Simulation summary

Within r²SCAN, Li9Ge4 in Cmcm (remark: metallic, and in good metals electrons carry most of the heat) is found to have a bulk/shear modulus ratio of 1.19, a longitudinal sound velocity of 5.11 km/s, a transverse acoustic velocity of 3.22 km/s, an average sound velocity of 3.54 km/s, a T<sub>Debye</sub> of 423 K and a glass limit of κ<sub>lat</sub> of 1.0 W m-1 K-1.
Li<sub>3</sub>VO<sub>4</sub>·8H<sub>2</sub>O in Pc was studied in r²SCAN+rVV10, where its mean Bader effective charge Q<sub>B</sub> of Li equals 0.90 e, its mean Bader effective charge Q<sub>B</sub> of V equals 2.26 e, its mean Bader effective charge Q<sub>B</sub> of O equals -1.26 e and its mean Bader effective charge Q<sub>B</sub> of H equals 0.64 e.
Ga<sub>4</sub>NbO<sub>8</sub> in C2/m was studied in r²SCAN, where its shear modulus of elasticity equals 73.6 GPa, its modulus of elasticity equals 192 GPa, its negative ratio of transverse to axial strain equals 0.31, its calculated density equals 5.56 g/cm3, its bulk modulus under hydrostatic loading equals 156 GPa and its universal elastic anisotropy (A<sub>U</sub>) equals 0.70.
Au8In2Al in Immm was studied in r²SCAN (remark: metallic, and in good metals electrons carry most of the heat), where its bulk/shear modulus ratio equals 4.83, its longitudinal sound velocity equals 2.63 km/s, its transverse acoustic velocity equals 1.06 km/s, its average sound velocity equals 1.20 km/s, its T<sub>Debye</sub> equals 135 K and its glass limit of κ<sub>lat</sub> equals 0.38 W m-1 K-1.
Within r²SCAN with spin–orbit coupling, mobile holes (h⁺) in Ca<sub>5</sub>Se<sub>6</sub>Sr in C2/m is found to have a Seebeck coefficient (1e+18 cm⁻³ doping, 900 K) of 643 μV/K, a Seebeck coefficient (1e+19 cm⁻³ doping, 900 K) of 445 μV/K, a Seebeck coefficient (1e+20 cm⁻³ doping, 900 K) of 254 μV/K and a Seebeck coefficient (1e+21 cm⁻³ doping, 900 K) of 105 μV/K.
Ca3Zn2Ge4 in C2/m was studied in PET-OMAD-S (machine-learned potential), where its G<sub>Hill</sub> equals 37.11 GPa, its polycrystalline Young's modulus (Hill) equals 91.45 GPa, its VRH Poisson's ratio equals 0.232, its polycrystalline longitudinal elastic wave velocity v<sub>l</sub> equals 4.684 km/s, its transverse sound velocity v<sub>t</sub> of the polycrystalline aggregate equals 2.766 km/s and its θ<sub>D</sub>^el equals 332.8 K.
PtSrZn in P-6m2 was studied in r²SCAN, where its lattice parameter a equals 4.351 angstrom, its lattice parameter c equals 4.318 angstrom, its calculated density equals 8.165 g/cm3, its ⟨d<sub>NN</sub>⟩ equals 2.779 angstrom and its shortest interatomic distance equals 2.512 angstrom.
Within r²SCAN, ScBiO3 in Cc (+3% biaxial strain in the (001) plane) is found to have a strain-induced change in total energy of 12.14 meV/atom and an average in-plane normal stress (+ tensile, − compressive) of 4.552 GPa.
double perovskite Ca<sub>2</sub>NiO<sub>6</sub>W (temperature: 600 K) was studied in r²SCAN+U, where its cubic anharmonicity of the forces at classical thermal amplitudes as a percentage of the harmonic term equals 22, its four-phonon percentage of the total scattering rate of heat-carrying phonons equals 12 and its percentage contribution of tunneling to thermal conductivity equals 25.
Au<sub>2</sub>La<sub>3</sub>Ni<sub>2</sub> in C2/m was studied in r²SCAN, where its volume equals 23.9 Å³/atom.
Bi<sub>2</sub>ScSe<sub>6</sub>Tl<sub>3</sub> in C2/m was studied in r²SCAN+rVV10, where its per-atom electron population of the occupied Sc(3d) states equals 1.6, its per-atom electron population of the occupied Se(4p) states equals 4.6 and its mean energy of the filled selenium 4p states measured from the valence band edge equals -2.55 eV.
Ac<sub>2</sub>O<sub>7</sub>Si<sub>2</sub> in P2<sub>1</sub>/c (temperature: 300) was studied in r²SCAN, where its τ<sub>4ph</sub>⁻¹/τ<sub>tot</sub>⁻¹ for heat-carrying modes (r2SCAN-BTE, T = 300 K) equals 5.1 % and its MFP below which phonons contribute 50% of κ<sub>lat</sub> at 300 K (r²SCAN, BTE) equals 36.1 nm.
Within r²SCANh, platinum(IV) sulfide (PtS<sub>2</sub>) in P6<sub>3</sub>mc (biaxially strained by +1.6% in the (0001) plane, cell otherwise fixed) is found to have a calculated lowest direct band-gap energy E<sub>dir</sub> of 1.764 eV.
Ca3IrAl3Si2 in P-62m was studied in r²SCAN, where its lightness in the CIE L*a*b* color space equals 75, its CIELAB a* equals -1, its yellowness (b*) equals 5 and its CIE 1976 a,b chroma equals 5.
Within r²SCAN+rVV10, CuSe<sub>4</sub>SnZn<sub>2</sub> in I-42m is found to have a per-atom electron population of the occupied Cu(3d) states of 9.8, a DOS-weighted average of E − E<sub>F</sub> over occupied Cu 3d states of -2.44 eV, a per-atom electron population of the occupied Zn(3d) states of 10, a DOS-weighted average of E − E<sub>F</sub> over occupied Zn 3d states of -7.84 eV, a per-atom electron population of the occupied Sn(5s) states of 1.7 and a DOS-weighted average of E − E<sub>F</sub> over occupied Sn 5s states of -7.01 eV.
Tl substituting for In in InPS3Se in P1 (16.7% Tl) was studied in RS-DDH, where its calculated largest energy gap near the Fermi level equals 2.870 eV and its calculated E<sub>LUMO</sub> − E<sub>HOMO</sub> equals 2.870 eV.
Within r²SCAN+U, RbPbMoF6 in Imma is found to have an opposite-spin valence band edge below the VBM of 1.24 eV and an E<sub>CBM</sub>(opposite spin) − E<sub>CBM</sub> of 0.15 eV.
NiAl(110) on VSi-ended V<sub>3</sub>Si(001) was studied in r²SCAN+rVV10, where its work of separation equals 3.89 J m⁻², its work of adhesion (lesser of the work of separation and twice the metal surface energy) equals 3.89 J m⁻² and its interface spacing equals 2.01 angstrom.
Bi<sub>2</sub>Cu<sub>2</sub>O<sub>4</sub>Se<sub>2</sub>Y in I4/mmm was studied in r²SCAN+rVV10, where its rms atomic displacement of yttrium per Cartesian direction at 0 K equals 0.036 angstrom, its rms atomic displacement of bismuth per Cartesian direction at 0 K equals 0.030 angstrom, its rms atomic displacement of copper per Cartesian direction at 0 K equals 0.050 angstrom, its rms atomic displacement of oxygen per Cartesian direction at 0 K equals 0.056 angstrom and its rms atomic displacement of selenium per Cartesian direction at 0 K equals 0.044 angstrom.
K(110) on TiC(001) (rock salt structure) was studied in r²SCAN+rVV10, where its work of separation equals 0.85 J m⁻², its work of adhesion (lesser of the work of separation and twice the metal surface energy) equals 0.26 J m⁻², its angle of contact equals 0 deg and its interface spacing equals 2.81 angstrom.
RhSnTh in P-62m was studied in r²SCAN, where its resistivity–mean free path product along the worst axis equals 82.3 ×10⁻¹⁶ Ω m².
Within r²SCAN, Fe<sub>8</sub>Sc<sub>3</sub>Ti in R3m is found to have a Sc-3d N(E<sub>F</sub>) per eV per Sc atom of 0.18, a Ti-3d N(E<sub>F</sub>) per eV per Ti atom of 0.22 and a Fe-3d N(E<sub>F</sub>) per eV per Fe atom of 0.14.
silicon monotelluride (SiTe) in R3m was studied in HSE06+D3, where its formation energy from the elements equals 0.18 eV/atom.
Within r²SCAN+rVV10, Fm-3m Al(110)/Pnma SrHfO<sub>3</sub>(001), lattice match 3 is found to have a shortest interatomic distance across the interface of 1.77 angstrom and an interface dipole of 1.18 eV.
The 189Os Mössbauer parameters of NiO<sub>6</sub>OsRa in P312 was studied in r²SCAN, where its δ(Os) relative to the ¹⁸⁹Ir source equals -2.50 mm/s.
Cu<sub>2</sub>O<sub>5</sub>Y<sub>2</sub> in Pnma was studied in r²SCAN, where its upper limit of the phonon spectrum equals 722 cm⁻¹, its centroid of the phonon DOS equals 316 cm⁻¹, its Debye temp. (from avg. phonon frequency) equals 607 K, its largest phonon band gap equals 84 cm⁻¹, its zero-point vibrational energy equals 58.8 meV/atom and its heat capacity per unit mass at constant volume and 298 K equals 0.470 J/g·K.
Mobile holes (h⁺) in AsORuTb in P4/nmm was studied in r²SCAN with spin–orbit coupling (remark: The undoped crystal's own electrons and holes change the coefficient by 10 μV/K or more up to 10²¹ per cm³ at 300 K, up to 10²¹ at 600 K and up to 10²¹ at 900 K, and the second set's often at heavier doping and lower temperature too. Those values hang on the overlap, and on giving electrons and holes the same relaxation time. r2SCAN can close a real gap. In the DFT code and without spin-orbit coupling, HSE06 gives these bands no gap), where its Seebeck coefficient (1e+18 cm⁻³ doping, 300 K) equals 6 μV/K, its Seebeck coefficient (1e+19 cm⁻³ doping, 300 K) equals 6 μV/K, its Seebeck coefficient (1e+20 cm⁻³ doping, 300 K) equals 5 μV/K and its Seebeck coefficient (1e+21 cm⁻³ doping, 300 K) equals 3 μV/K.
Within r²SCAN+U, La<sub>4</sub>LiNiO<sub>8</sub> in Cmmm is found to have a pressure derivative of the band gap of 11.0 meV/GPa, a calculated volume deformation potential of the band gap a<sub>V</sub> of -1.68 eV, a calculated dE_g^dir/d ln V of -1.68 eV, a d ln μ/d ln V of the magnetic moment μ of 0.68 and a bulk modulus under hydrostatic loading of 153 GPa.
Within r²SCAN, Li<sub>3</sub>Mg<sub>13</sub> in Amm2 is found to have a nearest-neighbour bond length d(Li–Mg) of 3.09 angstrom and a Mg–Mg nearest-neighbor distance of 3.09 angstrom.
Within r²SCAN, a neutral Rh vacancy in LaRh2Si2 in I4/mmm (Rh-rich) is found to have a formation energy E<sub>f</sub> of 2.77 eV.
Within r²SCAN+D3(BJ), Bi<sub>4</sub>Cl<sub>3</sub>ISe<sub>4</sub> in Cm is found to have a calculated E<sub>gap</sub> of 1.47 eV.
Within r²SCAN+rVV10 shifted to the HSE06 gap, C15H11Cl2NO4 in P-1 is found to have a n(589 nm) at 29° from the a axis of 1.68, a n(589 nm) at 31° from c of 1.83 and a real part of the refractive index at 589 nm with the electric field 11° off the b axis of 1.98.